Computed values

Compound	Symmetry	System	Method	Remark	Magnetization M [μ_B/atom]
CaSbI2	P-3m1	-	rev-vdW-DF2	-	0.00
monoclinic GaTe	-	-	r2SCAN+D4	-	0.00
LiYS2	I41/amd	-	r2SCANh	-	0.00
BaIn3Al	I4mm	-	PBEsol	-	0.00
NaCrTiS4	Pm	-	r2SCAN+rVV10	-	0.00
YbRu2SiP	I4mm	-	r2SCAN	the magnetic order is undecided	0.06
Sr2As2O3Se2	Fdd2	-	r2SCAN	-	0.00
FePtPd3Ni3	P-4m2	[001], [100] shear strain component = +2.25%	LDA	-	0.79
Ti4VW4	I4/mmm	-	r2SCAN	-	0.00
LaN	R3m	-	HSE06	-	0.00
RbTlBr3	Fm-3m	-	r2SCAN+rVV10	-	0.00
KFe2Te2	Cmmm	-	r2SCAN	the magnetic order is undecided	0.00
AlB2N3	P-62m	-	r2SCAN+D4	-	0.00
YIn	Cmcm	-	r2SCAN	-	0.10
SbAsF6	Pm	-	r2SCAN	-	0.00
SrMgHg2	P4/mmm	-	r2SCAN	-	0.00